DFT results

r2SCAN predicts that Ag$_{2}$MgSiS$_{4}$ (I$\bar{4}$2m) has a dω_max/dP of 7.4 cm-1/GPa, a mode Grüneisen parameter of the highest-frequency phonon of 0.94, a minimum mode Grüneisen parameter γ$_{min}$ (ω ≥ 50 cm-1) of -1.3 and a bulk modulus of 64 GPa.

r2SCAN+rVV10 predicts that the platinum telluride PtTe (R$\bar{3}$m) has a dω_max/dP of 2.4 cm-1/GPa, a mode Grüneisen parameter of the highest-frequency phonon of 0.66, a minimum mode Grüneisen parameter γ$_{min}$ (ω ≥ 50 cm-1) of 0.5 and a bulk modulus of 48 GPa.

r2SCAN+rVV10 predicts that the zirconium telluride ZrTe$_{4}$ (P4/mcc) has a dω_max/dP of 4.1 cm-1/GPa, a mode Grüneisen parameter of the highest-frequency phonon of 0.58, a minimum mode Grüneisen parameter γ$_{min}$ (ω ≥ 50 cm-1) of -0.2 and a bulk modulus of 31 GPa.

r2SCAN predicts that cubic spinel trigermanium tetranitride has a dω_max/dP of 5.4 cm-1/GPa, a mode Grüneisen parameter of the highest-frequency phonon of 1.58, a minimum mode Grüneisen parameter γ$_{min}$ (ω ≥ 50 cm-1) of 0.88 and a bulk modulus of 247 GPa. Experimentally, it has a bulk modulus of 295 GPa (γ, spinel, equation of state).

r2SCAN+U predicts that the nickel manganese fluoride NiMnF$_{6}$ (R$\bar{3}$) has a dω_max/dP of 2.9 cm-1/GPa, a mode Grüneisen parameter of the highest-frequency phonon of 0.17, a minimum mode Grüneisen parameter γ$_{min}$ (ω ≥ 50 cm-1) of 0.11 and a bulk modulus of 36 GPa.

r2SCAN+rVV10 gives tetragonal barium tin tetrafluoride a dω_max/dP of 1.7 cm-1/GPa, a mode Grüneisen parameter of the highest-frequency phonon of 0.12, a minimum mode Grüneisen parameter γ$_{min}$ (ω ≥ 50 cm-1) of 0.12 and a bulk modulus of 33 GPa.

r2SCAN gives hR24-WB3 (R-3m) a dω_max/dP of 5.2 cm-1/GPa, a mode Grüneisen parameter of the highest-frequency phonon of 1.59, a minimum mode Grüneisen parameter γ$_{min}$ (ω ≥ 50 cm-1) of 0.12 and a bulk modulus of 298 GPa.

r2SCAN gives CaZn$_{11}$ intermetallic (I4$_{1}$/amd) a dω_max/dP of 5.1 cm-1/GPa, a mode Grüneisen parameter of the highest-frequency phonon of 1.85, a minimum mode Grüneisen parameter γ$_{min}$ (ω ≥ 50 cm-1) of 1.3 and a bulk modulus of 85 GPa.

r2SCAN+U gives Sr2CoWO6 (P-1) a dω_max/dP of 5.3 cm-1/GPa, a mode Grüneisen parameter of the highest-frequency phonon of 0.94 and a bulk modulus of 149 GPa.

r2SCAN predicts that Co$_{13}$Pt$_{3}$ intermetallic (P$\bar{6}$m2) has a dω_max/dP of 2.9 cm-1/GPa, a mode Grüneisen parameter of the highest-frequency phonon of 2.33, a minimum mode Grüneisen parameter γ$_{min}$ (ω ≥ 50 cm-1) of 1.4 and a bulk modulus of 220 GPa.

r2SCAN predicts that the titanium zinc carbide Ti$_{3}$Zn$_{3}$C (Fd$\bar{3}$m) has a dω_max/dP of 4.5 cm-1/GPa, a mode Grüneisen parameter of the highest-frequency phonon of 1.07, a minimum mode Grüneisen parameter γ$_{min}$ (ω ≥ 50 cm-1) of 0.24 and a bulk modulus of 140 GPa.

r2SCAN gives Fe$_{5}$Al$_{8}$ intermetallic (I$\bar{4}$3m) a dω_max/dP of 4.0 cm-1/GPa, a mode Grüneisen parameter of the highest-frequency phonon of 1.24, a minimum mode Grüneisen parameter γ$_{min}$ (ω ≥ 50 cm-1) of 1.24 and a bulk modulus of 132 GPa.

r2SCAN predicts that the yttrium iridium oxide Y$_{2}$IrO$_{6}$ (P2$_{1}$/c) has a dω_max/dP of 2.1 cm-1/GPa, a mode Grüneisen parameter of the highest-frequency phonon of 0.15 and a bulk modulus of 49 GPa.

r2SCAN+rVV10 gives the magnesium cadmium telluride MgCd$_{3}$Te$_{4}$ (P$\bar{4}$3m) a dω_max/dP of 10.2 cm-1/GPa, a mode Grüneisen parameter of the highest-frequency phonon of 1.70, a minimum mode Grüneisen parameter γ$_{min}$ (ω ≥ 50 cm-1) of 1.3 and a bulk modulus of 42 GPa.

r2SCAN predicts that the calcium cobalt silicide CaCo$_{2}$Si$_{2}$ (I4/mmm) has a dω_max/dP of 3.8 cm-1/GPa, a mode Grüneisen parameter of the highest-frequency phonon of 1.10, a minimum mode Grüneisen parameter γ$_{min}$ (ω ≥ 50 cm-1) of 0.85 and a bulk modulus of 116 GPa.

r2SCAN+rVV10 gives Ge$_{3}$F$_{8}$ (P2$_{1}$/c) a dω_max/dP of 2.9 cm-1/GPa, a mode Grüneisen parameter of the highest-frequency phonon of 0.13, a minimum mode Grüneisen parameter γ$_{min}$ (ω ≥ 50 cm-1) of -0.09 and a bulk modulus of 30 GPa.

r2SCAN gives 8H-carborundum a dω_max/dP of 4.5 cm-1/GPa, a mode Grüneisen parameter of the highest-frequency phonon of 1.07, a minimum mode Grüneisen parameter γ$_{min}$ (ω ≥ 50 cm-1) of -0.04 and a bulk modulus of 228 GPa. Experiment gives SiC (phase not stated) a bulk modulus of 221 GPa.

r2SCAN+rVV10 predicts that Tl3TaS4 (I-43m) has a dω_max/dP of 1.4 cm-1/GPa, a mode Grüneisen parameter of the highest-frequency phonon of 0.09, a minimum mode Grüneisen parameter γ$_{min}$ (ω ≥ 50 cm-1) of 0.09 and a bulk modulus of 28 GPa.

r2SCAN gives BaRh(PO4)2 (C2/m) a dω_max/dP of 4.2 cm-1/GPa, a mode Grüneisen parameter of the highest-frequency phonon of 0.23, a minimum mode Grüneisen parameter γ$_{min}$ (ω ≥ 50 cm-1) of -0.03 and a bulk modulus of 63 GPa.

r2SCAN gives CsAuF6 (R-3) a dω_max/dP of 3.3 cm-1/GPa, a mode Grüneisen parameter of the highest-frequency phonon of 0.08, a minimum mode Grüneisen parameter γ$_{min}$ (ω ≥ 50 cm-1) of 0.08 and a bulk modulus of 15 GPa.

r2SCAN gives the thallium scandium sulfide TlScS$_{2}$ (P6$_{3}$/mmc) a dω_max/dP of 5.7 cm-1/GPa, a mode Grüneisen parameter of the highest-frequency phonon of 0.86, a minimum mode Grüneisen parameter γ$_{min}$ (ω ≥ 50 cm-1) of 0.86 and a bulk modulus of 56 GPa.

r2SCAN gives Sc3As2 (Pnma) a dω_max/dP of 3.9 cm-1/GPa, a mode Grüneisen parameter of the highest-frequency phonon of 1.24, a minimum mode Grüneisen parameter γ$_{min}$ (ω ≥ 50 cm-1) of 0.8 and a bulk modulus of 90 GPa.

r2SCAN gives the lanthanum copper oxide La$_{3}$CuO$_{6}$ (P2/m) a dω_max/dP of 5.1 cm-1/GPa, a mode Grüneisen parameter of the highest-frequency phonon of 1.07, a minimum mode Grüneisen parameter γ$_{min}$ (ω ≥ 50 cm-1) of 0.74 and a bulk modulus of 126 GPa.

r2SCAN predicts that HfB$_{12}$ (hafnium dodecaboride) (Fm$\bar{3}$m) has a dω_max/dP of 5.5 cm-1/GPa, a mode Grüneisen parameter of the highest-frequency phonon of 1.20, a minimum mode Grüneisen parameter γ$_{min}$ (ω ≥ 50 cm-1) of -0.65 and a bulk modulus of 242 GPa.

r2SCAN gives FeGa$_{3}$ (iron trigallide) (P4$_{2}$/mnm) a dω_max/dP of 4.6 cm-1/GPa, a mode Grüneisen parameter of the highest-frequency phonon of 1.57, a minimum mode Grüneisen parameter γ$_{min}$ (ω ≥ 50 cm-1) of -0.7 and a bulk modulus of 117 GPa.

r2SCAN gives the neodymium gallium oxide Nd$_{3}$GaO$_{6}$ (Cmc2$_{1}$) a dω_max/dP of 3.8 cm-1/GPa, a mode Grüneisen parameter of the highest-frequency phonon of 0.80, a minimum mode Grüneisen parameter γ$_{min}$ (ω ≥ 50 cm-1) of 0.2 and a bulk modulus of 136 GPa.

r2SCAN predicts that BeSnAsP (I212121) has a dω_max/dP of 13.2 cm-1/GPa, a mode Grüneisen parameter of the highest-frequency phonon of 1.79, a minimum mode Grüneisen parameter γ$_{min}$ (ω ≥ 50 cm-1) of -0.6 and a bulk modulus of 73 GPa.

r2SCAN predicts that the manganese cobalt antimonide Mn$_{2}$CoSb (Imm2) has a dω_max/dP of 7.1 cm-1/GPa, a mode Grüneisen parameter of the highest-frequency phonon of 1.98 and a bulk modulus of 67 GPa.

r2SCAN predicts that the rhodium phosphide Rh$_{3}$P$_{2}$ (P$\bar{4}$m2) has a dω_max/dP of 2.3 cm-1/GPa, a mode Grüneisen parameter of the highest-frequency phonon of 1.20, a minimum mode Grüneisen parameter γ$_{min}$ (ω ≥ 50 cm-1) of 1.2 and a bulk modulus of 219 GPa.

r2SCAN+rVV10 gives Ag2InGaSe4 (I-4) a dω_max/dP of 6.7 cm-1/GPa, a mode Grüneisen parameter of the highest-frequency phonon of 1.58, a minimum mode Grüneisen parameter γ$_{min}$ (ω ≥ 50 cm-1) of -0.3 and a bulk modulus of 57 GPa.

r2SCAN+rVV10 predicts that Cd$_{4}$SeS$_{3}$ (R3m) has a dω_max/dP of 6.5 cm-1/GPa, a mode Grüneisen parameter of the highest-frequency phonon of 1.31, a minimum mode Grüneisen parameter γ$_{min}$ (ω ≥ 50 cm-1) of 0.8 and a bulk modulus of 61 GPa.